Calculated properties

Formula	Space group	Functional	Result
NaTcO(AsO4)	C2/c	r2SCAN	unit cell volume (32 atoms) 392.3 Å³
Ga5P2AsSb2	I-4m2	PBEsol	cell volume 475.4 Å³; number of formula units Z 2
ordered Ta0.5Nb0.5Mo3	P4/mmm	r2SCAN	unit-cell volume 128.8 Å³; number of atoms in the cell 8
Ca2MgGe2	P4/mbm	r2SCAN	unit-cell volume (Z = 2) 240.6 Å³; volume per atom 24.06 Å³